DFT results

Mg2GeS4 [I-42m, no. 121], for T = 600 K; r2SCAN meta-GGA; median free path of the heat carriers: 19 nm; median vg of heat-carrying phonons: 2.5 km s⁻¹; median τ of heat-carrying phonons: 7.5 ps
Rb2Hf3OF12 [R-3m, no. 166], for T = 300 K; r2SCAN meta-GGA; median free path of the heat carriers: 12 nm; median vg of heat-carrying phonons: 2.0 km s⁻¹; median τ of heat-carrying phonons: 5.3 ps
MgCdTe2 [Pm, no. 6], for T = 300 K; r²SCAN+rVV10; median free path of the heat carriers: 60 nm; median vg of heat-carrying phonons: 1.3 km s⁻¹; median τ of heat-carrying phonons: 41 ps
Cs2UO2Se2 [C2/m, no. 12], for T = 600 K; r²SCAN+rVV10; median free path of the heat carriers: 6.6 nm; median vg of heat-carrying phonons: 1.4 km s⁻¹; median τ of heat-carrying phonons: 4.4 ps
AgCr2S4 [Fd-3m, no. 227], for T = 300 K; r2SCAN meta-GGA; median free path of the heat carriers: 73 nm; median vg of heat-carrying phonons: 2.2 km s⁻¹; median τ of heat-carrying phonons: 31 ps
MgNiPdO4 [Imma], at 300 K; r²SCAN+U; median free path of the heat carriers: 210 nm; median vg of heat-carrying phonons: 3.6 km s⁻¹; median τ of heat-carrying phonons: 54 ps
Hf2FePtBi2 [I-42d, no. 122], for T = 600 K; r2SCAN meta-GGA; median free path of the heat carriers: 26 nm; median vg of heat-carrying phonons: 2.0 km s⁻¹; median τ of heat-carrying phonons: 12 ps
manganese(II) sulfate [Pmn21, no. 31], for T = 600 K; r²SCAN+U; median free path of the heat carriers: 6.2 nm; median vg of heat-carrying phonons: 2.8 km s⁻¹; median τ of heat-carrying phonons: 2.1 ps
iron diselenide [Pa-3, no. 205], for T = 600 K; r2SCAN meta-GGA; median free path of the heat carriers: 16 nm; median vg of heat-carrying phonons: 3.0 km s⁻¹; median τ of heat-carrying phonons: 5.9 ps
antimony sulfide [P21/c, no. 14], for T = 600 K; r²SCAN+rVV10; median free path of the heat carriers: 9.5 nm; median vg of heat-carrying phonons: 1.5 km s⁻¹; median τ of heat-carrying phonons: 6.1 ps
Al2Se2S [C2/m], at 600 K; r²SCAN+rVV10; median free path of the heat carriers: 24 nm; median vg of heat-carrying phonons: 2.7 km s⁻¹; median τ of heat-carrying phonons: 7.9 ps
CuAu-ordered InAlAs2, for T = 300 K; r²SCAN+rVV10; median free path of the heat carriers: 200 nm; median vg of heat-carrying phonons: 2.3 km s⁻¹; median τ of heat-carrying phonons: 82 ps